DFT results

crystal	space group	system	method	remark	result
Ba₂Gd₂Co₄O₁₁	P2/m, no. 10	-	r2SCAN+U	-	hull distance 54 meV atom⁻¹; density of states at the Fermi level 0.10 per eV per atom; unrenormalised electronic heat capacity coefficient 4.8 mJ/(mol K²); ρ_calc 7.14 g cm⁻³
Rb₂ThSi₃O₉	P6₃/m, no. 176	-	r2SCAN	-	vib. entropy (50 K) 51 J/(mol K); vib. entropy (100 K) 126 J/(mol K); vib. entropy (200 K) 249 J/(mol K); vib. entropy (298 K) 344 J/(mol K); vib. entropy (600 K) 555 J/(mol K); vib. entropy (1000 K) 730 J/(mol K)
TiVN₂	R-3m, no. 166	under biaxial strain of -2.25% in the (0001) plane, other dimensions fixed	PBEsol+DMFT	-	electronic specific heat coefficient 7.884 mJ/(mol K²)
PdCoIn4	P4/mmm	-	PBEsol+DMFT	-	electronic specific heat coefficient 11.370 mJ/(mol K²)
Y₂PtCuGa₄	Amm2, no. 38	-	r2SCAN	-	hull distance 17 meV atom⁻¹; E_coh per atom 4.44 eV per atom; density of states at the Fermi level 0.27 per eV per atom; unrenormalised electronic heat capacity coefficient 5.04 mJ/(mol K²); ρ_calc 8.29 g cm⁻³; formation energy per atom including spin-orbit coupling -0.789 eV per atom
NaNbSe₂	P6₃/mmc, no. 194	-	r2SCAN	-	vib. entropy (50 K) 8.8 J/(mol K); vib. entropy (100 K) 36.4 J/(mol K); vib. entropy (200 K) 88.0 J/(mol K); vib. entropy (298 K) 123.6 J/(mol K); vib. entropy (600 K) 191.2 J/(mol K); vib. entropy (1000 K) 241.6 J/(mol K)
Y₂Sc₄Si₆O₂₁	C2, no. 5	-	first-order quasi-harmonic phonons in HSE06 (with r2SCAN's k-mesh correction)	-	Reuss bulk modulus B_R at room temperature (HSE06) 157.0 GPa; mean α_L (HSE06, 300–1000 K) 4.3 ppm/K; average linear thermal expansion coefficient at room temperature (HSE06) 3.0 ppm/K; average Grüneisen parameter at room temperature (HSE06) 0.62; constant-pressure heat capacity C_p at room temperature (HSE06) 554 J/(mol K); (∂P/∂T)_V at room temperature (HSE06) 1.43 MPa/K
Y₂Ni₃CuP₄	P-4m2, no. 115	-	r2SCAN	-	hull distance 36 meV atom⁻¹; E_coh per atom 4.95 eV per atom; density of states at the Fermi level 0.30 per eV per atom; unrenormalised electronic heat capacity coefficient 7.0 mJ/(mol K²); ρ_calc 6.22 g cm⁻³
Ca₂Ge₇O₁₆	P-4b2, no. 117	-	r2SCAN	-	constant-volume heat capacity at 50 K 52 J/(mol K); constant-volume heat capacity at 100 K 165 J/(mol K); constant-volume heat capacity at 200 K 338 J/(mol K); constant-volume heat capacity at 298 K 440 J/(mol K); constant-volume heat capacity at 600 K 562 J/(mol K); constant-volume heat capacity at 1000 K 600 J/(mol K)
TaNb₂AuC₂S	R3m, no. 160	-	r2SCAN, quasi-harmonic to first order, at constant pressure, with the electrons' part, if any	-	C_P (r²SCAN, T = 300 K) 144.9 J/(mol K)
MgRhIn	P4₂/mmc, no. 131	at: M	r2SCAN, harmonic, at constant volume	-	molar heat capacity at constant volume at 298 K (harmonic, r²SCAN) 70.5 J/(mol K)
RbLaO₂	R-3m, no. 166	-	r2SCAN	-	constant-volume heat capacity at 50 K 28.4 J/(mol K); constant-volume heat capacity at 100 K 56.0 J/(mol K); constant-volume heat capacity at 200 K 81.6 J/(mol K); constant-volume heat capacity at 298 K 90.4 J/(mol K); constant-volume heat capacity at 600 K 97.2 J/(mol K); constant-volume heat capacity at 1000 K 98.8 J/(mol K)
amorphous HfO₂–ZrO₂ (89 mol% HfO₂, 11 mol% ZrO₂)	-	-	r2SCAN+rVV10	a learned potential made the glass	phonon contribution to the entropy at room temperature 2.43 k_B per atom; ZPE 67.6 meV atom⁻¹
Pt₃GeSi₂	P2₁/m, no. 11	-	r2SCAN	-	hull distance 84 meV atom⁻¹; E_coh per atom 5.58 eV per atom; density of states at the Fermi level 0.26 per eV per atom; unrenormalised electronic heat capacity coefficient 3.72 mJ/(mol K²); ρ_calc 12.78 g cm⁻³; formation energy per atom including spin-orbit coupling -0.513 eV per atom
Ru2Rh	Cm	-	r2SCAN	-	hull distance 20 meV atom⁻¹; E_coh per atom 6.00 eV per atom; density of states at the Fermi level 0.85 per eV per atom; unrenormalised electronic heat capacity coefficient 6.00 mJ/(mol K²); ρ_calc 12.46 g cm⁻³
TiBiS2	P-6m2	on the lattice of TiBiSe2	PBEsol+DMFT	-	electronic specific heat coefficient 16.480 mJ/(mol K²)